First-principles data

Task: estimate the DFT (r2SCAN) result for Al2 As3 In3 N1 Sb1 (Cm).
Answer: unit cell volume (Z = 2) 479.6 Å³ and volume per atom 23.98 Å³

Q: What does DFT (r2SCAN) give for Pt5Al3 (Pbam)?
A: The unit cell volume is 232.4 Å³ and the number of atoms in the cell is 16.

Task: estimate the DFT (r2SCAN) result for Ca2 Mg1 Si6 (P-3m1).
Answer: unit-cell volume (Z = 1) 187.3 Å³

Task: estimate the DFT-PBE result for Mo1 N2 Nb1 (P-6m2).
Answer: cell volume 83.81 Å³, number of atoms in the cell 8 and volume per atom 10.48 Å³